{"compound": "BaGe7P12", "space_group": "No. 148", "method": "r²SCAN", "highest phonon frequency [cm-1]": 446, "mean phonon frequency [cm-1]": 243, "Debye temperature of the mean phonon frequency [K]": 466, "widest phonon gap [cm-1]": 34, "zero point energy [meV/atom]": 45.2, "isochoric specific heat at 298 K [J/(g K)]": 0.429}
{"compound": "CdPSeS2", "space_group": "No. 12", "method": "HSE06+D3", "volume [Å³/atom]": 23.9}
{"compound": "Ti2GaN(0001) [P6_3/mmc] on top of MoO2(100) [P4_2/mnm]", "method": "r2SCAN+rVV10", "work of separation [J/m²]": 4.83, "shortest distance across [Å]": 1.94, "contact potential [eV]": -1.39}
{"compound": "orthorhombic MgSiN2", "space_group": "Pna21", "system": "Mg vacancy, in the growth that favours it most", "method": "r2SCAN with HSE06 band edges", "remark": "further charges may be stable", "formation energy with Fermi level in mid gap [eV]": 2.56}
{"compound": "HoCr2Si2", "space_group": "I4/mmm", "method": "r²SCAN", "remark": "4f moments left out", "log moment slope with log volume": 1.12, "hydrostatic bulk modulus [GPa]": 103}
{"compound": "W(110) on W2C(101) (ζ-Fe2N structure)", "method": "r2SCAN+rVV10", "work of separation [J/m²]": 5.03, "work of adhesion (at most twice the metal's surface energy) [J/m²]": 5.03, "contact angle [degrees]": 73.4, "spacing [Å]": 1.52}
{"compound": "KTl3Cu4O4", "space_group": "Cm", "system": "temperature: 300", "method": "Boltzmann equation in r2SCAN+U", "mean lattice thermal conductivity at 300 K by the Boltzmann equation in r2SCAN+U [W/(m K)]": 0.59, "lattice thermal conductivity in its worst direction at 300 K by the Boltzmann equation in r2SCAN+U [W/(m K)]": 0.49, "ratio of the best direction's lattice thermal conductivity to the worst's at 300 K by the Boltzmann equation in r2SCAN+U": 1.33, "mean width of the phonons, as a share of their frequency, at 300 K by the Boltzmann equation in r2SCAN+U [%]": 6.51, "share of the lattice thermal conductivity that is tunnelling between modes at 300 K by the Boltzmann equation in r2SCAN+U [%]": 30.60}
{"compound": "KAgPb2", "space_group": "No. 63", "method": "r²SCAN", "resistivity times mean free path along worst axis [×10⁻¹⁶ Ω m²]": 47.2}